corundum-type In2O3, -4.5% uniaxial deformation along [1-100]; DFT (PBEsol); conduction-band effective mass: 0.16 mₑ [observed: unstrained In2O3 (Ia-3): electron mass = 0.3 m_e (density-of-states)]
ScHf5Pd16Si7 (I4mm); DFT (r2SCAN); ρ: 10.59 g/cm³; E_hull (compound itself excluded from the hull): 57 meV/atom; cohesive energy: 5.45 eV per atom; Fermi-level density of states: 0.39 per eV per atom
hexagonal La2O3 (P-3m1), pair made of a vacant La site and substitutional Sr on the La site; PBE0 (remark: the host may rearrange around Sr_La–v_La(0); the host may rearrange around Sr_La–v_La(-2)); (0/2−) CTL above the VBM: 1.66 eV
Ag4F7Rh (F-43m); DFT (r2SCAN) (remark: has imaginary modes; without LO-TO splitting); top zone-centre optical mode: 539 cm⁻¹
CuMg4O5(001) surface (I4/mmm), terminated by MgO over CuO; DFT (r2SCAN); E_vac − E_F: 3.20 eV
HfIr7 (Fm-3m); DFT (r2SCAN); density of electronic states at ε_F: 0.60 per eV per atom
Sn5Te7 (P-3m1), neutral vacant Sn site, lattice site 1a (0 0 0), μ_Sn at the Sn-rich limit; r2SCAN+rVV10; E_f (unrelaxed): 1.08 eV
Al5Co6Ta (Cmmm); BEEF-vdW (remark: doubtful: it includes the strain energy of another functional's geometry); heat of formation: -0.53 eV per atom
Ge4La3N11Ti2 (P4bm); hybrid DFT (HSE06); heat of formation: -0.90 eV per atom
Fe3NS2 (Imm2); DFT (r2SCAN); ρ: 4.36 g/cm³; E_hull (compound itself excluded from the hull): 58 meV/atom; cohesive energy: 4.47 eV per atom
Ba4ZrTi3O12 (I4mm); DFT (r2SCAN); Ba 5p orbital occupancy per atom: 5.9; normalized first moment of the occupied Ba 5p projected density of states about the VBM: -10.33 eV; Zr 4d orbital occupancy per atom: 1.9; normalized first moment of the occupied Zr 4d projected density of states about the VBM: -3.16 eV; Ti 3d orbital occupancy per atom: 2.0; normalized first moment of the occupied Ti 3d projected density of states about the VBM: -2.94 eV
AlInMgTe4 (I-4), substitutional Sn on the In site; r2SCAN+rVV10 with HSE06 band edges; zero-phonon line (ZPL) for hole capture at q = 0: 1.23 eV; reorganization energy for hole capture by the q = 0 defect: 0.27 eV; ⟨ħω⟩ (h⁺ capture, initial q = 0): 20 meV; lower limit of the Huang-Rhys parameter for hole capture at q = 0: 14.0; ΔE_b (classical, nonradiative hole capture, q = 0): 0.83 eV; vertical emission energy for radiative hole capture by the 0 state: 0.96 eV
CuAu-ordered AlAs2Ga (P-4m2), vacant As site; hybrid DFT (HSE06); emission FWHM at 300 K for hole capture in charge state 0: 0.36 eV
alpha-AsGaO4, substitutional Si on the As site, in the growth environment that most promotes this defect; r2SCAN with HSE06 band edges (remark: further charges may be stable); formation energy (E_F = E_g/2): 1.68 eV
O9Sr3Y4 (C2/m); hybrid DFT (HSE06); volume per atom: 15.1 Å³/atom
BaNp2O7Rb2 (I4/mmm); hybrid DFT (HSE06); calculated energy gap: 2.54 eV
Ga4S3Se5Zn2 (Pm); rev-vdW-DF2; volume per atom: 22.4 Å³/atom
tin monoxide (001) (P4/nmm) deposited on NbRuSb(100) (F-43m); r2SCAN+rVV10; W_sep: 1.24 J/m2; minimum interfacial distance: 2.54 Å; interface dipole (ID): 0.32 eV
Mg4Ni (Ibam); DFT (r2SCAN); heat of formation: -0.05 eV per atom
As6La4Rh7 (Im-3m); DFT (r2SCAN); bare intraband plasma frequency ħω_p: 2.27 eV; first (lowest) plasmon energy: 15.83 eV; LSPR quality factor −ε′/ε″ (λ = 633 nm): 0.11; fraction of incident sunlight absorbed by an opaque specimen: 48 %; visible transmittance T_vis at a film thickness of 10 nm: 34 %; ⟨ε_2^inter⟩ (800–2500 nm): 37
NV4 (Pm-3m); r2SCAN+rVV10; volume per atom: 11.9 Å³/atom
Cs2LiVF6 (C2/m); r2SCAN+U; absolute difference between majority- and minority-spin VBM energies: 3.45 eV; opposite-spin conduction band edge above the CBM: 1.23 eV
La3FeSiS7 (P63); DFT (r2SCAN); 11 component of the elastic stiffness tensor in Voigt notation: 103 GPa; 12 component of the elastic stiffness tensor in Voigt notation: 47.0 GPa; 13 component of the elastic stiffness tensor in Voigt notation: 50.6 GPa; 33 component of the elastic stiffness tensor in Voigt notation: 89.1 GPa; 44 component of the elastic stiffness tensor in Voigt notation: 35.2 GPa
GaLaZn (P63/mmc); the RPA on formation and cohesion (on r2SCAN's orbitals); RPA formation energy: -0.561 eV per atom